First-principles data

Task: estimate the GFN1-xTB (tight binding) result for Si (Cmcm).
Answer: cell volume (8 atoms) 176.2 Å³ and volume per atom 22.03 Å³

Q: What does SevenNet-l3i5 (machine-learned potential) give for NbCoNiAl (P42/mmc)?
A: The cell volume V is 106.9 Å³, the number of formula units Z is 2 and the volume per atom is 13.36 Å³.

Q: What does PET-OMat-S (machine-learned potential) give for VNb5N6 (P-6m2, No. 187)?
A: The unit cell volume is 126.9 Å³, the number of atoms in the cell is 12 and the volume per atom is 10.58 Å³.

Task: estimate the DFT-PBEsol result for ordered Cd0.2Mg0.8S (R3m, No. 160).
Answer: unit cell volume (hexagonal axes) 689.8 Å³, number of atoms in the cell 30 and volume per atom 22.99 Å³

Q: What does DFT-PBEsol give for YScAl4N6 (Pm, No. 6)?
A: The unit cell volume is 119.3 Å³ and the number of formula units Z is 1.

Q: What does DFT (LDA) give for TaNiCu (P-6m2, No. 187)?
A: The unit cell volume (Z = 1) is 37.78 Å³ and the volume per atom is 12.59 Å³.

Q: What does WC give for CaAgSb (F-43m, No. 216)?
A: The unit-cell volume (12 atoms) is 303.8 Å³ and the volume per atom is 25.32 Å³.

Q: What does r²SCAN+rVV10 give for sodium yttrium sulfide (R-3m, No. 166)?
A: The conventional cell volume (hexagonal axes) is 267.8 Å³ and the number of atoms in the cell is 12.